First-principles data

r2SCAN meta-GGA predicts that La2PtSn4 (Amm2) has a bulk modulus K of 67 GPa.
DFT-LDA gives Ga2AlSbAs2 (Cm) a mh* (harmonic average over directions) of 0.108 m_0.
r2SCAN+U predicts that Zn3CoAl8O16 (P-4m2) has an elastic stiffness constant C11 of 381 GPa, an elastic stiffness constant C12 of 88.2 GPa, an elastic stiffness constant C13 of 167 GPa, an elastic stiffness constant C33 of 303 GPa, an elastic stiffness constant C44 of 147 GPa and an elastic stiffness constant C66 of 67.6 GPa.
r2SCAN+rVV10 predicts that Sr₂CuO₂Br₂ (I4/mmm) has an in-plane (ab) hole effective mass of 0.39 m_0.
RPA+ on HSE06's orbitals predicts that interstitial C diffusion in zinc-blende InP (+2 charge state) has a ΔEm for three-dimensional migration of 1.32 eV.
r2SCAN meta-GGA gives δ-NbNi₃ a ρ × λ (worst axis) of 22.7 ×10⁻¹⁶ Ω m².
In the lab, WS2 (3R, R3m) at ambient pressure shows a smallest direct gap of 2.06 eV (77 K, A exciton transition energy, exciton binding not added). HSE06+D3(BJ) predicts that rhombohedral WS₂ (P = 3 GPa) has a calculated minimum direct band gap of 2.458 eV.
HSE06+BSE predicts that RbPtO₆Br (P312) has a lowest bright exciton energy of 2.129 eV.